Computed values

Hf4GeC2Bi (space group P-6m2, #187) was studied in r2SCAN, where its real permittivity ε′ at 633 nm equals -2.5 and its imaginary part of the relative permittivity at 633 nm equals 16.
La4AuIn (space group P21/m, #11) was studied in r2SCAN, where its real permittivity ε′ at 633 nm equals -8.5 and its imaginary part of the relative permittivity at 633 nm equals 22.
Within r2SCAN, Sc3AgZn8 (space group P3m1) is found to have a real permittivity ε′ at 633 nm of -9.1 and an imaginary part of the relative permittivity at 633 nm of 18.
Within r2SCAN, Pd3InO6 (space group Cmmm) is found to have a real permittivity ε′ at 633 nm of 12 and an imaginary part of the relative permittivity at 633 nm of 11.
Ni2ZnGe (space group P4/mmm, #123) was studied in r2SCAN, where its real permittivity ε′ at 633 nm equals -3.9 and its imaginary part of the relative permittivity at 633 nm equals 11.
Within r2SCAN, PbAm2O2 (space group I4/mmm, #139) is found to have a real permittivity ε′ at 633 nm of -4.6 and an imaginary part of the relative permittivity at 633 nm of 3.8.
Y2CoNiSi4 (space group Amm2, #38) was studied in r2SCAN, where its real permittivity ε′ at 633 nm equals 5.8 and its imaginary part of the relative permittivity at 633 nm equals 15.
Within r2SCAN, YPt2Cu (space group P4/mmm, #123) is found to have a real permittivity ε′ at 633 nm of -1.7 and an imaginary part of the relative permittivity at 633 nm of 31.
Within r2SCAN, Rh2PdSi (space group P4/mmm) is found to have a real permittivity ε′ at 633 nm of -9.5 and an imaginary part of the relative permittivity at 633 nm of 20.
TiCuGa (space group P-6m2) was studied in r2SCAN, where its real permittivity ε′ at 633 nm equals 2.0 and its imaginary part of the relative permittivity at 633 nm equals 18.
Within r2SCAN, CaMg3Au2 (space group Pmc21, #26) is found to have a real permittivity ε′ at 633 nm of -14 and an imaginary part of the relative permittivity at 633 nm of 14.
ScHf2P2 (space group P4/mbm, #127) was studied in r2SCAN, where its real permittivity ε′ at 633 nm equals 4.7 and its imaginary part of the relative permittivity at 633 nm equals 19.
ScRhGe (space group P4/nmm, #129) was studied in r2SCAN, where its real permittivity ε′ at 633 nm equals 11 and its imaginary part of the relative permittivity at 633 nm equals 17.
Within r2SCAN, Nb5Ru6Zn (space group Cmmm, #65) is found to have a real permittivity ε′ at 633 nm of 14 and an imaginary part of the relative permittivity at 633 nm of 31.
Within r2SCAN, SrZnP (space group Pnma) is found to have a real permittivity ε′ at 633 nm of 6.6 and an imaginary part of the relative permittivity at 633 nm of 4.1.
La2MgCo (space group P4/mmm, #123) was studied in r2SCAN, where its real permittivity ε′ at 633 nm equals -1.7 and its imaginary part of the relative permittivity at 633 nm equals 21.